Simulation summary

PuGe$_2$ [No. 191]
functional: MACE-MPA-0 (machine-learned potential)
remark: not the ground state
volume of the unit cell (Z = 1): 64.06 Å³

K$_2$SnTe$_3$ [No. 36]
functional: r2SCAN+rVV10
volume of the unit cell (Z = 4): 973.0 Å³
volume per atom: 40.54 Å³

CrThS$_3$ [No. 62]
functional: r²SCAN
volume of the unit cell: 416.2 Å³
number of formula units Z: 4

AsPO$_2$F$_6$ [No. 2]
functional: HSE06+D3(BJ)
volume of the unit cell: 268.3 Å³
number of atoms in the cell: 20
volume per atom: 13.42 Å³

RbGa$_3$ [No. 119]
functional: GGA-PBE
volume of the unit cell (24 atoms): 624.5 Å³

RuNiSi2 [P21]
functional: r²SCAN
volume of the unit cell (Z = 2): 96.13 Å³

Mg$_6$Ir$_2$Rh [No. 164]
functional: SCAN
volume of the unit cell (Z = 1): 143.7 Å³

In2Ga2P3As [Pm]
functional: r²SCAN
volume of the unit cell: 188.7 Å³
number of formula units Z: 1

Ag$_{16}$In$_7$GaAl$_8$Se$_{32}$ [No. 82]
functional: HSEsol
volume of the unit cell: 3246 Å³
number of formula units Z: 2
volume per atom: 25.36 Å³

Ag$_2$MnPbTe$_4$ [No. 121]
functional: GGA-PBEsol
volume of the unit cell (16 atoms): 510.2 Å³

Al2Se2S [Cm]
functional: PET-MAD-S 1.6+D3(BJ) (machine-learned potential)
volume of the unit cell (20 atoms): 432.8 Å³
volume per atom: 21.64 Å³

CdHg$_2$S$_2$Se [No. 160]
functional: PET-OMAD-S (machine-learned potential)
volume of the unit cell (hexagonal axes): 472.0 Å³
number of atoms in the cell: 18
volume per atom: 26.22 Å³

CsThI$_3$ [No. 44]
functional: r2SCAN+rVV10
volume of the unit cell: 1796 Å³
number of formula units Z: 8
volume per atom: 44.91 Å³

Ni$_3$Al$_4$ [No. 166]
functional: GGA-PBEsol
volume of the unit cell (hexagonal axes): 272.9 Å³
number of atoms in the cell: 21
volume per atom: 13.00 Å³

Au$_3$Ag$_4$Co$_2$In$_3$ [No. 156]
functional: GGA-PBEsol
volume of the unit cell (Z = 1): 204.3 Å³

MgHfIr$_2$ [No. 225]
functional: AM05
volume of the unit cell: 250.9 Å³
number of formula units Z: 4
volume per atom: 15.68 Å³

Ta2NbGe3Si3 [C2]
functional: MACE-MPA-0 (machine-learned potential)
volume of the unit cell: 275.1 Å³
number of atoms in the cell: 18

Sr$_2$CN$_2$Cl$_2$ [No. 164]
functional: GGA-PBEsol
volume of the unit cell (7 atoms): 163.4 Å³

CoZn [No. 20]
functional: r²SCAN
volume of the unit cell: 489.6 Å³
number of formula units Z: 20
volume per atom: 12.24 Å³

rhombohedral silver antimony telluride
functional: r²SCAN
volume of the unit cell (hexagonal axes): 340.7 Å³
number of atoms in the cell: 12

CoAgSnGe$_2$ [No. 4]
functional: r²SCAN
volume of the unit cell (80 atoms): 1606 Å³
volume per atom: 20.07 Å³

TaCuAl [No. 63]
functional: r²SCAN
volume of the unit cell (24 atoms): 343.7 Å³

CuHf$_3$N$_4$ [No. 221]
functional: PET-OMAD-S (machine-learned potential)
volume of the unit cell (8 atoms): 87.66 Å³

D022 titanium trialuminide
functional: GGA-PBEsol
volume of the unit cell (8 atoms): 124.6 Å³